Simulation summary

[HSE06 hybrid DFT] Na3PaF7 in #8: maximum absolute local magnetic moment on Pa (atomic-sphere integration) = 0.78 μ_B
[HSE06 hybrid DFT] Rb3Cu2HgF9 in P-3m1: maximum absolute local magnetic moment on Cu (atomic-sphere integration) = 0.85 μ_B
[HSE06 hybrid DFT] Na2SrWF8 in Pmmm: maximum absolute local magnetic moment on W (atomic-sphere integration) = 1.03 μ_B
[HSE06 hybrid DFT] CsCo2SbBr8 in #148: maximum absolute local magnetic moment on Co (atomic-sphere integration) = 2.58 μ_B